Calculations on La4Bi3 in I-43d with hybrid HSE06, quasi-harmonic to first order, at constant pressure, with the electrons' part, if any yield a constant-pressure heat capacity C<sub>p</sub> at 300 K (HSE06) of 177.1 J/(mol K).

With hybrid HSE06, quasi-harmonic to first order, at constant pressure, with the electrons' part, if any, we obtain for ZnWN<sub>2</sub> (zinc tungsten nitride) in R3m, rhombohedral a constant-pressure heat capacity C<sub>p</sub> at 300 K (HSE06) of 72.8 J/(mol K).

With hybrid HSE06, quasi-harmonic to first order, at constant pressure, with the electrons' part, if any, we obtain for TiVO3 in R-3 a constant-pressure heat capacity C<sub>p</sub> at 300 K (HSE06) of 94.5 J/(mol K).